Cu₂ZnSiSe₂S₂ (Fmm2, orthorhombic) by r2SCAN shifted to the HSE06 gap -> long-wavelength limit of the optical refractive index n∞ 2.62, electronic dielectric constant 6.85, RI at 589 nm 2.87, long-wavelength Δn 0.120, 589 nm birefringence 0.128, direct optical absorption onset E_onset at 1 μm⁻¹ 2.08 eV
Au₂O₂(SO₄) (Pc, monoclinic) by r2SCAN shifted to the HSE06 gap -> long-wavelength limit of the optical refractive index n∞ 2.16, electronic dielectric constant 4.69, RI at 589 nm 2.29, long-wavelength Δn 0.375, 589 nm birefringence 0.466, direct optical absorption onset E_onset at 1 μm⁻¹ 2.74 eV
Dy₅Ho₃N₈ (R3̄m, rhombohedral) by r2SCAN shifted to the HSE06 gap -> long-wavelength limit of the optical refractive index n∞ 3.10, electronic dielectric constant 9.61, RI at 589 nm 2.91, long-wavelength Δn 0.000, 589 nm birefringence 0.001, direct optical absorption onset E_onset at 1 μm⁻¹ 1.18 eV
C₁₉H₁₆ClNO (P1̄, triclinic) by r2SCAN+rVV10 shifted to the HSE06 gap -> long-wavelength limit of the optical refractive index n∞ 1.92, electronic dielectric constant 3.70, RI at 589 nm 2.07, long-wavelength Δn 0.482, 589 nm birefringence 0.716, direct optical absorption onset E_onset at 1 μm⁻¹ 2.83 eV
NaLaTc₂O₈ (I4̄, tetragonal) by r2SCAN shifted to the HSE06 gap -> long-wavelength limit of the optical refractive index n∞ 2.22, electronic dielectric constant 4.91, RI at 589 nm 2.12, long-wavelength Δn 0.097, 589 nm birefringence 0.236, direct optical absorption onset E_onset at 1 μm⁻¹ 1.72 eV
InO₂H (Pnnm, orthorhombic) by r2SCAN shifted to the HSE06 gap -> long-wavelength limit of the optical refractive index n∞ 1.91, electronic dielectric constant 3.64, RI at 589 nm 1.94, long-wavelength Δn 0.024, 589 nm birefringence 0.029, Abbe's number 34
SnTe₃O₈ (Ia3̄, cubic) by r2SCAN shifted to the HSE06 gap -> long-wavelength limit of the optical refractive index n∞ 2.05, electronic dielectric constant 4.20, RI at 589 nm 2.10, Abbe's number 27, direct optical absorption onset E_onset at 1 μm⁻¹ 4.79 eV, calculated onset–gap separation (E_onset − E_gap) 0.14 eV
MnP₄O₁₁ (P2₁/c, monoclinic) by r2SCAN+U shifted to the HSE06 gap -> long-wavelength limit of the optical refractive index n∞ 1.55, electronic dielectric constant 2.41, RI at 589 nm 1.57, long-wavelength Δn 0.025, 589 nm birefringence 0.026, Abbe's number 73